Simulation summary

[r2SCAN+rVV10] RbRuO4 (I41/a): volume of the unit cell = 431.8 Å³, number of formula units Z = 4, volume per atom = 17.99 Å³
[HSE06] Rh2CuIn3 (Cmmm): volume of the unit cell = 199.4 Å³, number of formula units Z = 2
[MEAM (force field)] MnCoNi4 (Pmm2): volume of the unit cell (6 atoms) = 67.20 Å³
[GGA-PBE] HfNiSi (F-43m): volume of the unit cell (Z = 4) = 194.6 Å³
[r2SCAN+rVV10] cubic inverse perovskite Sr3GeO: volume of the unit cell (5 atoms) = 126.6 Å³
[GGA-PBEsol] Sc3MnAl3Si2 (P-62m) (remark: not the ground state): volume of the unit cell = 148.3 Å³, number of formula units Z = 1
[r²SCAN] Hg2Zn3CdS2Se4 (P1): volume of the unit cell = 295.4 Å³, number of formula units Z = 1
[r²SCAN] Ba2Ag2Zn (C2/m): volume of the unit cell = 639.4 Å³, number of atoms in the cell = 20, volume per atom = 31.97 Å³